{"compound": "SnSiO4", "space_group": "I41md", "method": "rigid-ion Morse (force field)", "cell volume [Å³]": 245.0, "number of formula units Z": 4}
{"compound": "NaTlMnI4 (sodium thallium manganese iodide)", "space_group": "I-4", "method": "DFT-r2SCAN", "cell volume [Å³]": 671.4, "number of atoms in the cell": 14}
{"compound": "BaLaFeNbO6", "space_group": "I-4", "method": "DFT-PBEsol", "cell volume [Å³]": 256.6, "number of atoms in the cell": 20}
{"compound": "intermetallic CdNbCu4", "space_group": "F-43m", "method": "PET-OMat-S (machine-learned potential)", "cell volume (24 atoms) [Å³]": 339.4}
{"compound": "orthorhombic Al6Mn", "method": "DFT-PBEsol", "cell volume (28 atoms) [Å³]": 422.2}
{"compound": "CsRb2Mo3F12 (cesium rubidium molybdenum fluoride)", "space_group": "R-3m", "method": "r2SCAN+U", "cell volume (hexagonal axes) [Å³]": 1018, "number of formula units Z": 3}
{"compound": "LiGa2Ge (lithium gallium germanide)", "space_group": "Fm-3m", "method": "DFT-PBE", "cell volume [Å³]": 296.4, "number of atoms in the cell": 16}
{"compound": "Al3BP4", "space_group": "Amm2", "method": "GFN1-xTB (tight binding)", "cell volume (Z = 2) [Å³]": 306.2}
{"compound": "NiAs-type CuSn", "method": "PW91", "cell volume (Z = 2) [Å³]": 77.29}
{"compound": "SnS (tin sulfide)", "space_group": "P21/m", "method": "r2SCAN+rVV10", "cell volume (Z = 2) [Å³]": 96.88}
{"compound": "Au5Cu3Pt6PdRu6", "space_group": "Cm", "method": "DFT-r2SCAN", "cell volume [Å³]": 622.4, "number of formula units Z": 2, "volume per atom [Å³]": 14.82}
{"compound": "penkvilksite-1M (Na2TiSi4O11·2H2O)", "method": "DFT-r2SCAN", "cell volume (48 atoms) [Å³]": 532.3}
{"compound": "GaIn3TeSe2S", "space_group": "Pm", "method": "DFT-PBEsol", "remark": "doubtful: it relaxed to a cell whose proportions differ from the given one's by over 8%", "cell volume [Å³]": 202.9, "number of formula units Z": 1}
{"compound": "Sr2ZnWO6", "space_group": "P21/c", "method": "DFT-PBE", "cell volume [Å³]": 258.0, "number of formula units Z": 2}
{"compound": "Mg2ZnO3 (magnesium zinc oxide)", "space_group": "C2/m", "method": "DFT-PBE", "cell volume [Å³]": 235.0, "number of formula units Z": 4, "volume per atom [Å³]": 9.790}
{"compound": "rock-salt NbC", "space_group": "Fm-3m", "method": "DFT-HSE06", "cell volume (Z = 4) [Å³]": 88.27, "volume per atom [Å³]": 11.03}
{"compound": "GaSH", "space_group": "P-6m2", "method": "DFT-HSE06", "cell volume (Z = 1) [Å³]": 35.60}
{"compound": "La2C2As4ClF", "space_group": "Pm", "method": "DFT-r2SCAN", "cell volume [Å³]": 251.3, "number of formula units Z": 1}
{"compound": "Zr2WSi2 (zirconium tungsten silicide)", "space_group": "P4/mbm", "method": "PET-MAD-S 1.6 (machine-learned potential)", "cell volume [Å³]": 169.4, "number of atoms in the cell": 10}
{"compound": "RbNaCrO4 (rubidium sodium chromium oxide)", "space_group": "I-4", "method": "DFT-r2SCAN", "cell volume [Å³]": 259.4, "number of formula units Z": 2, "volume per atom [Å³]": 18.53}
{"compound": "MoPt2SiGe2", "space_group": "Pmc21", "method": "DFT-r2SCAN", "cell volume [Å³]": 186.6, "number of atoms in the cell": 12}
{"compound": "SmZn2Ge2 (samarium zinc germanide)", "space_group": "I4/mmm", "method": "PET-OMat-S (machine-learned potential)", "remark": "doubtful: it relaxed to a cell whose proportions differ from the given one's by over 8%", "cell volume (10 atoms) [Å³]": 195.2, "volume per atom [Å³]": 19.52}
{"compound": "intermetallic MnPt2Co3", "space_group": "C2/m", "method": "PET-OMat-S (machine-learned potential)", "cell volume [Å³]": 143.7, "number of atoms in the cell": 12}
{"compound": "Cs2PtH4 (cesium platinum hydride)", "space_group": "I4/mmm", "method": "DFT-PBEsol", "cell volume (14 atoms) [Å³]": 322.7}